DFT results

SrSe3 (P-421m), Se and Sr on each other's sites, charge: 0 / r2SCAN+rVV10 (remark: ends as another defect, in which an exchanged atom lies far from the site that it was given) / formation energy of a close antisite pair: 2.45 eV
wurtzite GaAs, As–Ga antisite pair, charge: 0 / r²SCAN / formation energy of a close antisite pair: 2.65 eV
orthorhombic Ag3Sn, Ag–Sn antisite pair, charge: 0 / r²SCAN / formation energy of a close antisite pair: 0.44 eV
Ag2InBSe4 (I-4), B–In antisite pair, charge: 0 / r²SCAN / formation energy of a close antisite pair: 0.74 eV
Hf6Pd7Ga16 (Fm-3m), Ga–Hf antisite pair, charge: 0 / r²SCAN (remark: ends as another defect, in which an exchanged atom lies far from the site that it was given) / formation energy of a close antisite pair: -0.37 eV
BaGe2P2 (P42mc), Ba and Ge on each other's sites, charge: 0 / r²SCAN / formation energy of a close antisite pair: 3.99 eV
HgCd7Te8 (F-43m), Cd–Hg antisite pair, charge: 0 / r2SCAN+rVV10 / formation energy of a close antisite pair: 0.00 eV
Ba7Ir12B12 (R-3m), B–Ir antisite pair, charge: 0 / r²SCAN / formation energy of a close antisite pair: 2.52 eV